First-principles data

| Formula | Space group | Case | Theory | Remark | Result |
|---|---|---|---|---|---|
| SrCaMgSbAs | Cmc21 | La on Ca's site, in the growth that favours it most | r2SCAN+rVV10 with HSE06 band edges | - | formation energy with the Fermi level at midgap 0.32 eV |
| TiAuCuZn | F-43m | - | r2SCAN+SOC | - | density of states N(E) averaged over approximately EF ± 0.2 eV 0.451 states/eV per atom; mean Fermi velocity ⟨vF⟩ 3.899 10⁵ m/s |
| YCuTe2 | P3m1 | - | r²SCAN | - | formation energy from the elements -1.06 eV per atom |
| amorphous HfTiO4 on InAs | - | - | dielectric-dependent PBE0 | a learned potential made the glass; this method failed its lab check | computed insulator bandgap Eg 5.130 eV |
| BaYNiSe3 | Cmcm | - | r2SCAN+rVV10 | - | Fermi-level DOS projected onto Ba 5d orbitals (per eV per Ba atom) 0.029; Fermi-level DOS projected onto Y 4d orbitals (per eV per Y atom) 0.095; Fermi-level DOS projected onto Ni 3d orbitals (per eV per Ni atom) 0.95; Fermi-level DOS projected onto Se 4p orbitals (per eV per Se atom) 0.067 |
| ordered Ga0.25Al0.75P | P-43m | - | r2SCAN + spin-orbit coupling | - | σ/τ (undoped, 900 K) 9.5e-05 ×10¹⁸ per Ω m s |
| Tl2PtCl6 | Fm-3m | (111)-oriented surface, slab thickness = 16.8 Å | HSE12s | - | conduction band minimum below the vacuum level 4.58 eV |
| SrGa2SnO6 | R-3 | calculated at 300 K | r²SCAN | - | κL along a 7.5 W/mK; b-direction phonon thermal conductivity kph 7.5 W/mK; κL,c 3.7 W/mK |
| MnRhCoGe | F-43m | - | r²SCAN | - | bulk modulus K 196 GPa |
| Na3PbCl6 | R-3 | - | r2SCAN+rVV10 | - | computed VBM–CBM gap 0.56 eV |
| PrInO3 perovskite | - | praseodymium vacancy, in the growth regime where the defect forms most readily | r2SCAN with HSE06 band edges | - | E_f(q = +3, EF = E_VBM) 3.70 eV; E_f(q = +1, EF = E_VBM) 3.74 eV; E_f(q = -1, EF = E_VBM) 6.22 eV; E_f(q = -2, EF = E_VBM) 7.31 eV; E_f(q = -3, EF = E_VBM) 8.92 eV |
| Sr3TiIrO7 | I4mm | - | r²SCAN | - | mean atoms-in-molecules (AIM) basin volume for Sr 16.1 Å^3; mean atoms-in-molecules (AIM) basin volume for Ti 6.7 Å^3; mean atoms-in-molecules (AIM) basin volume for Ir 11.4 Å^3; mean atoms-in-molecules (AIM) basin volume for O 12.9 Å^3 |
| UH2Br2 | C2/m | - | r2SCAN+rVV10 | - | absolute value of the spin moment μS at the U site (SOC included) 1.52 Bohr magnetons; total spin mag. moment incl. SO coupling 1.91 μB per formula unit |
| LaRuPN | P4/nmm | - | r²SCAN | - | C_abs/V of a small sphere in water (400–700 nm) 9.8 μm²/μm³; C_abs/V of a small sphere in water (700–1350 nm) 7.6 μm²/μm³ |
| SnAs4Se7 | P-3m1 | +2.4% uniaxial strain parallel to [11-20] | r2SCAN+rVV10 | - | a-axis length 3.845 angstrom; c 21.94 angstrom; crystal density 5.657 g cm⁻³; nearest-neighbor distance averaged over all atoms 2.691 angstrom; distance from arsenic to the closest atom in its first coordination shell 2.595 angstrom; longest center-to-vertex distance in the As coordination polyhedron 2.861 angstrom |
| AuIrSe2 | R-3m | - | r²SCAN | - | hole eff. mass (ab plane) 1.2 m_0; hole effective mass along [001] 0.57 m_0 |